First-principles data

r²SCAN predicts that Sc2CoAl4Ge2 (space group I4/mmm) (-2.4% biaxial strain in the (100) plane) has a volume per atom of 16.2 Å3/atom.
r2SCAN50+SOC gives CdKLiSe2 (space group #12) a volume per atom of 27.6 Å3/atom.
r²SCAN predicts that NbVCr2Al2 (space group P-3m1) has a volume per atom of 15.0 Å3/atom.
r²SCAN predicts that IrLaNi (space group #74) has a volume per atom of 17.6 Å3/atom.
r²SCAN gives Al4As3GaP2 (space group #8) a volume per atom of 21.8 Å3/atom.
r²SCAN predicts that GaRh4Sc2Zn (space group #123) has a volume per atom of 14.8 Å3/atom.
r2SCAN+U gives Fe5Sb(PO4)6 (space group P1) a volume per atom of 12.3 Å3/atom.
r2SCAN+rVV10 gives Ge3Sc2Se3Te3 (space group #160) (under 2 GPa) a volume per atom of 24.9 Å3/atom.
BLYP predicts that AgRh7 (space group #225) has a volume per atom of 15.3 Å3/atom.
r²SCAN predicts that Ge2O6Zr (space group #15) has a volume per atom of 14.2 Å3/atom.
r²SCAN predicts that Al3Co2PdZr3 (space group #189) has a volume per atom of 16.5 Å3/atom.
r2SCAN+rVV10 gives S2V (space group #186) a volume per atom of 17.9 Å3/atom.
DFT-LDA predicts that C2Hf3N2Nb (space group #65) has a volume per atom of 11.4 Å3/atom.
r²SCAN gives GePt3 (space group #63) a volume per atom of 15.8 Å3/atom.
r²SCAN predicts that Ag2HfIrO5 (space group #14) has a volume per atom of 12.3 Å3/atom.
r2SCAN+rVV10 predicts that PuSe3Th2 (space group #164) has a volume per atom of 25.8 Å3/atom.
r²SCAN predicts that In2Zr (space group #141) has a volume per atom of 22.1 Å3/atom.
r2SCAN+rVV10 predicts that Cl4K2Pb (space group #55) has a volume per atom of 30.5 Å3/atom.
r2SCAN+U gives AgF2MoO4P (space group #2) a volume per atom of 13.7 Å3/atom.
r2SCAN+rVV10 gives CoI6Pb2 (space group #12) a volume per atom of 39.2 Å3/atom.
r2SCAN+rVV10 predicts that Br4S (space group #40) has a volume per atom of 30.8 Å3/atom.
r²SCAN predicts that AlGaNb2O8 (space group Cm) (+1% uniaxial strain along [001]) has a volume per atom of 12.2 Å3/atom.
GGA-PBEsol gives MnGaSn (space group I4mm) (+1% biaxial strain in the (001) plane) a volume per atom of 16.6 Å3/atom.
r2SCAN+U gives CrO6Sr2Ta (space group #87) a volume per atom of 12.3 Å3/atom.
r²SCAN gives CuGa3Sc4 (space group #166) a volume per atom of 18.3 Å3/atom.
PET-MAD-S 1.6 (machine-learned potential) predicts that BiCuSn (space group #186) (under 1 GPa) has a volume per atom of 24.0 Å3/atom.
OFR2 predicts that L21 Ir2MnSi has a volume per atom of 13.3 Å3/atom.
r2SCAN+rVV10 predicts that HgGaPaCl6 (space group P-31c) has a volume per atom of 34.2 Å3/atom.
r²SCAN gives LaSiGe (space group P6/mmm) a volume per atom of 23.0 Å3/atom.
HSE predicts that Co2GeNiSi (space group #187) (under 6 GPa) has a volume per atom of 11.5 Å3/atom.
r²SCAN gives Hg2IrK3O6 (space group #12) a volume per atom of 15.1 Å3/atom.
r²SCAN gives Nb3Ta (space group Fmmm) a volume per atom of 18.0 Å3/atom.